First-principles data

When Ag2AuCu2 (Cm) is calculated with EAM (force field) (remark: doubtful: it relaxed to a cell whose proportions differ from the given one's by over 8%), the volume of the conventional unit cell (10 atoms) is 151.8 Å³. When LaAuAlGa2 (Imm2) is calculated with MACE-MPA-0 (machine-learned potential), the volume of the conventional unit cell is 209.9 Å³ and the number of atoms in the cell is 10. We ran BEEF-vdW on BaAgP (P63/mmc) and found that its volume of the conventional unit cell (6 atoms) is 161.6 Å³ and its volume per atom is 26.94 Å³. When TlAgPtF6 (P312) is calculated with PET-MAD-S 1.6 (machine-learned potential), the volume of the conventional unit cell (9 atoms) is 174.3 Å³ and the volume per atom is 19.37 Å³. When PbBe2(BO3)2 (P-1) is calculated with DFT (r2SCAN), the volume of the conventional unit cell (Z = 1) is 115.6 Å³ and the volume per atom is 10.51 Å³. When Ti2Ta2N3 (Fmmm) is calculated with DFT (PBEsol), the volume of the conventional unit cell (28 atoms) is 310.1 Å³. We ran DFT (r2SCAN) on Ta2GaC MAX phase and found that its volume of the conventional unit cell is 113.3 Å³, its number of formula units Z is 2 and its volume per atom is 14.16 Å³. When Tl2NiF6 (P42/mmc) is calculated with hybrid DFT (HSE06), the volume of the conventional unit cell (18 atoms) is 296.8 Å³ and the volume per atom is 16.49 Å³.